formula; symmetry; theory; remark; magnetic moment [μB per formula unit]
K2RuClBr5; No. 107; HSE06; another spin order may be lower; 2.00
CuPd2F6; No. 15; r²SCAN+rVV10; -; 0.00
Rb2AgCdF6; No. 139; r2SCAN; -; 0.00
MgGeS2; No. 166; r²SCAN+rVV10; -; 0.00
Li2CdGeS4; No. 82; vdW-DF3-opt2; -; 0.00
Ti4Ta2C5; No. 12; r2SCAN; -; 0.00
Eu2Si; Pnma; r2SCAN; -; 14.00
Mg4TcIn8Sn3As16; No. 119; r²SCAN+rVV10; -; 0.00